Calculated properties

1. InHf2TaO8 (I-42m), start: r²SCAN: G0W0 from r2SCAN minimum direct gap from r²SCAN-based G₀W₀ 4.99 eV, minimum direct gap minus fundamental gap from G0W0 on top of r2SCAN 0.06 eV
2. ZnAl4ON4 (R3m): G0W0 from r2SCAN minimum direct gap from r²SCAN-based G₀W₀ 3.51 eV, minimum direct gap minus fundamental gap from G0W0 on top of r2SCAN 0.00 eV
3. K3AsS4 (Pnma), start: r²SCAN: G0W0 from r2SCAN minimum direct gap from r²SCAN-based G₀W₀ 4.40 eV, minimum direct gap minus fundamental gap from G0W0 on top of r2SCAN 0.00 eV
4. wurtzite GeSi (P63mc), start: r²SCAN: G0W0 from r2SCAN minimum direct gap from r²SCAN-based G₀W₀ 1.21 eV, minimum direct gap minus fundamental gap from G0W0 on top of r2SCAN 0.10 eV